Compound, Symmetry, Functional, Powder d_eff [pm/V], Largest nonlinear optical coefficient d with fundamental and second harmonic polarised in the same direction [pm/V], Miller's rule coefficient Δ [pm/V]
BaAlBO4, "Cm, monoclinic", r²SCAN, 2.37, 3.56, 0.372